Computed values

Q: What does SCAN+rVV10 give for SrLiP (space group P63/mmc)?
A: The volume of the conventional unit cell (6 atoms) is 131.6 Å³.

Q: What does PBEsol give for CoFe (space group C2/m)?
A: The unit cell volume is 261.2 Å³ and the number of atoms in the cell is 24.

Q: What does r²SCAN give for cubic CaGa$_{2}$ (space group Fd$\bar{3}$m)?
A: The unit-cell volume is 488.9 Å³, the number of atoms in the cell is 24 and the volume per atom is 20.37 Å³.

Task: estimate the r²SCAN result for monoclinic CsRbGa$_{2}$TaO$_{5}$(AsO$_{4}$) (space group Pm).
Answer: volume of the unit cell 483.6 Å³ and number of formula units Z 2

Task: estimate the RPBE+D3 result for trigonal Ge$_{3}$Si (space group P3m1).
Answer: unit cell volume 183.9 Å³, number of formula units Z 2 and volume per atom 22.98 Å³

Task: estimate the MACE-MPA-0 (machine-learned potential) result for tetragonal WPtNi$_{2}$ (space group I$\bar{4}$m2).
Answer: cell volume V (Z = 2) 106.2 Å³

Task: estimate the r²SCAN result for rhombohedral NaNiAsO$_{4}$ (space group R$\bar{3}$).
Answer: cell volume (hexagonal axes, 42 atoms) 558.2 Å³ and volume per atom 13.29 Å³

Q: What does mBEEF give for Pd8TeS (space group P-4)?
A: The conventional cell volume is 157.5 Å³, the number of atoms in the cell is 10 and the volume per atom is 15.75 Å³.

Task: estimate the r2SCAN+D3(BJ) result for triclinic C$_{3}$H$_{6}$N$_{8}$ (space group P$\bar{1}$).
Answer: cell volume V (34 atoms) 283.2 Å³

Q: What does r2SCAN+rVV10 give for monoclinic Cs$_{3}$Ce$_{2}$PuSe$_{6}$ (space group C2/m)?
A: The unit cell volume (Z = 2) is 828.7 Å³.

Task: estimate the r²SCAN result for ZrTi2PdO (space group I4/mcm).
Answer: cell volume V 294.2 Å³, number of formula units Z 4 and volume per atom 14.71 Å³

Q: What does PBEsol give for monoclinic Zr$_{2}$HfPdSi$_{4}$ (space group Pm)?
A: The volume of the conventional unit cell is 132.6 Å³, the number of formula units Z is 1 and the volume per atom is 16.58 Å³.